Calculated properties

Ti3Te4 (C2/m) was studied in DFT-r2SCAN, where its conventional cell volume equals 340.7 Å³ and its number of formula units Z equals 2.
K₂Mg₂SbBi (I-4m2, #119) was studied in DFT-r2SCAN, where its conventional cell volume equals 1572 Å³, its number of atoms in the cell equals 48 and its volume per atom equals 32.75 Å³.
Dy2Fe2Si2C (C2/m) was studied in DFT-r2SCAN, where its conventional cell volume (14 atoms) equals 217.7 Å³.
Within DFT-r2SCAN, Nb₂Zr₂C₃ (R3m, #160) is found to have a conventional cell volume (hexagonal axes, Z = 3) of 285.8 Å³.